DFT results

formula & symmetry & theory & result \\
\hline
TcErSi & Pnma, no. 62 & r2SCAN meta-GGA & cell volume V 212.2 Å³; number of atoms in the cell 12; volume per atom 17.68 Å³ \\
Mg2Zn3Se5 & I4/mmm & r2SCAN+D3(BJ)-ATM & volume of the unit cell 384.3 Å³; number of formula units Z 2 \\
V2HfSrO8 & C2/m, no. 12 & DFT (PBEsol) & conventional cell volume (Z = 2) 365.9 Å³ \\
2H delafossite CuYO2 & - & MACE-MPA-0 (machine-learned potential) & cell volume 127.0 Å³; number of atoms in the cell 8 \\